r2SCAN+rVV10 gives GaPSe4 (C2/c) a cell volume V of 669.1 Å³, a number of atoms in the cell of 24 and a volume per atom of 27.88 Å³.
r2SCAN meta-GGA predicts that TaSiGe (F222) has a cell volume V (Z = 8) of 370.7 Å³ and a volume per atom of 15.45 Å³.
HSE06 hybrid DFT gives HfTa2Nb3N6 (P-6m2) a cell volume V (12 atoms) of 127.5 Å³ and a volume per atom of 10.63 Å³.
r2SCAN meta-GGA gives cubic silver orthomolybdate a cell volume V of 803.6 Å³ and a number of formula units Z of 8.
LAK predicts that argentous fluoride (P63/mmc) has a cell volume V (Z = 2) of 60.54 Å³.
r2SCAN meta-GGA predicts that ordered TiSi0.5Ge0.5 (P2/m) has a cell volume V (4 atoms) of 60.86 Å³.
r2SCAN meta-GGA predicts that BaThTa2O8 (I-4) has a cell volume V (24 atoms) of 353.8 Å³.
TM gives FeZn2Cu (P4/mmm) a cell volume V of 48.59 Å³ and a number of formula units Z of 1.
PET-OMat-S (machine-learned potential) predicts that Cd5ZnSe6 (P3m1) has a cell volume V (12 atoms) of 346.0 Å³.
HSE06 hybrid DFT predicts that NaMgBO3 (C2/c) has a cell volume V of 239.5 Å³ and a number of atoms in the cell of 24.
DFT (PBEsol) gives stannite copper cadmium tin selenide a cell volume V (16 atoms) of 385.4 Å³.
r2SCAN+U gives RbMnI3 (P63/mmc) a cell volume V (10 atoms) of 404.3 Å³ and a volume per atom of 40.43 Å³.
r2SCAN+rVV10 gives Rb2Na3IO6 (C2/m) a cell volume V (24 atoms) of 354.7 Å³ and a volume per atom of 14.78 Å³.
DFT (PBEsol) gives Nb3VO10 (P1) (remark: doubtful: it relaxed to a cell whose proportions differ from the given one's by over 8%) a cell volume V (14 atoms) of 187.5 Å³.
r2SCAN meta-GGA predicts that CoCr3N4 (P4/mmm) has a cell volume V (8 atoms) of 69.28 Å³.
r2SCAN+U gives CrVMo2O6 (R3) a cell volume V (hexagonal axes, 30 atoms) of 329.1 Å³.